DFT results

At the DFT (r2SCAN) level, Si5P6H14 in I213 shows a magnetic moment of 0.00 μB per atom.
At the hybrid DFT (HSE06) level, BaGa2Te4 in P4/nbm shows a theoretical least direct gap of 1.15 eV, a theoretical band gap with spin-orbit coupling of 0.89 eV and a theoretical least direct gap with spin-orbit coupling of 0.89 eV.
At the DFT (LDA) level, NaScTe2 in P-3m1 shows a lowest optical phonon at the zone centre (negative if imaginary) of 97.11 cm⁻¹.
According to hybrid DFT (HSE06), Ge on Si's site in amorphous HfSiO4 (remark: this method failed its lab check; a learned potential made the glass) has a standard deviation over sites of the transition level above valence band (0/-1) of 0.32 eV, a standard deviation over sites of the transition level above valence band (-1/-2) of 0.39 eV and a standard deviation over sites of the transition level above valence band (0/-2) of 0.31 eV.
According to SevenNet-0 (machine-learned potential), LaNiCuSi2 in P4/nmm has a formation energy of -0.73 eV per atom.
At the r²SCAN+rVV10 with HSE06 band edges level, a N dopant on a S site in Cd4SeS3 in Pmn21 (site 2a at 0 0.83 0.11) shows a zero phonon line (electron capture at charge 0) of 1.43 eV, a relaxation energy (electron capture at charge 0) of 0.30 eV, a mean phonon energy (electron capture at charge 0) of 24 meV, a lower bound on the Huang Rhys factor (electron capture at charge 0) of 12.6, a classical barrier to nonradiative capture (electron capture at charge 0) of 1.03 eV and an emission peak if radiative (electron capture at charge 0) of 1.12 eV.
According to r²SCAN+rVV10, 2H-WS2 has a lattice thermal conductivity in its best direction at 300 K by the Boltzmann equation in r2SCAN of 201.21 W/(m K).
At the DFT (r2SCAN) level, Nb6RhAu in Pm-3 shows a density of 10.25 g/cm³, a mean distance to the nearest neighbour of 2.632 Å, a lattice constant a of 5.179 Å, a mean distance from Rh to its 12 nearest neighbours of 2.885 Å and a mean distance from Au to its 12 nearest neighbours of 2.905 Å.
At the DFT (r2SCAN) level, La2Ni2Ga3Sn in Cmmm shows a mean Bader basin volume (La) of 22.8 Å³, a mean Bader basin volume (Ni) of 16.3 Å³, a mean Bader basin volume (Ga) of 21.6 Å³ and a mean Bader basin volume (Sn) of 22.6 Å³.
At the HSE06 + SOC level, BaAlGeF in P4/nmm shows a undoped conductivity over relaxation time (a, 300 K) of 57 ×10¹⁸ per Ω m s, a undoped conductivity over relaxation time (a, 600 K) of 66 ×10¹⁸ per Ω m s and a undoped conductivity over relaxation time (a, 900 K) of 72 ×10¹⁸ per Ω m s.
At the r²SCAN, quasi-harmonic to first order level, Ca2MgTeO6 in P21/c shows a mean linear thermal expansion at 300 K by r2SCAN of 9.5 10⁻⁶/K, a mean linear thermal expansion from 300 to 1000 K by r2SCAN of 11.1 10⁻⁶/K, a mean Grüneisen parameter at 300 K by r2SCAN of 1.43 and a thermal pressure coefficient at 300 K by r2SCAN of 3.85 MPa/K.
At the r²SCAN+rVV10 level, a-Ge30Te36Se34 (at.%) (remark: a learned potential made the glass) shows a harmonic heat capacity (500 K) of 0.259 J/(g K) and a harmonic heat capacity (600 K) of 0.261 J/(g K).
According to HISS, CsLiTe in Pnma has a theoretical smallest direct gap of 3.326 eV.
According to DFT (r2SCAN), La2ZrPt4Ga3 in P-4m2 has a colour CIELAB (L*) of 75, a colour CIELAB (a*) of -3, a colour CIELAB (b*) of 6 and a colour CIELAB (C*) of 7.
According to r²SCAN+rVV10, Ta2AlC(0001) on top of CuAlTe2(103) has a shortest distance across of 2.56 Å and an interface dipole of -0.18 eV.
According to r²SCAN+rVV10, FrGd2CuS4 in Cmcm has an energy above hull of 0.0 meV/atom, a density of 6.09 g/cm³ and a formation energy with spin-orbit coupling of -1.868 eV/atom.